DFT-r2SCAN predicts that a neutral B monovacancy (V_{B}) in ScFeB₄ [No. 55] (site 4h at 0.11 0.55 0.5, B-rich) has a formation energy before relaxation of 2.21 eV and a ΔM_net of 0.0 μ_B. DFT-r2SCAN gives a neutral O monovacancy (V_{O}) in benitoite-type BaSi₄O₉ (site 12l at 0.11 0.44 0.11, O-rich) a formation energy before relaxation of 6.60 eV and a ΔM_net of 0.0 μ_B. DFT-r2SCAN gives a neutral O monovacancy (V_{O}) in Ba₂WO₅ [No. 62] (site 4a at 0 0 0, O-rich) a formation energy before relaxation of 6.07 eV and a ΔM_net of 0.0 μ_B. DFT-r2SCAN gives a neutral Pd monovacancy (V_{Pd}) in Hf₆Pd₇Al₁₆ [No. 225] (site 4a at 0 0 0, Pd-rich) a formation energy before relaxation of 2.88 eV and a ΔM_net of 0.0 μ_B. r2SCAN+rVV10 predicts that a neutral Te monovacancy (V_{Te}) in Ti₃Te₄ [No. 12] (site 4i at 0.36 0 0.03, Te-rich) has a formation energy before relaxation of 3.73 eV. DFT-r2SCAN predicts that a neutral Ru monovacancy (V_{Ru}) in Ru₉Zn₇Sb₈ [No. 225] (site 32f at 0.38 0.38 0.38, Ru-rich) has a formation energy before relaxation of 0.39 eV and a ΔM_net of 0.0 μ_B. DFT-r2SCAN gives a neutral Pt vacancy in Tm2Pt [Pnma] (Pt-rich) a formation energy before relaxation of 4.44 eV and a net magnetic moment change without the 4f contribution of 0.0 μ_B. DFT-r2SCAN predicts that a neutral O monovacancy (V_{O}) in Aurivillius-phase SrBi₂Ta₂O₉ [No. 36] (site 8b at 0.25 0.02 0.3, O-rich) has a formation energy before relaxation of 4.18 eV and a ΔM_net of 0.0 μ_B.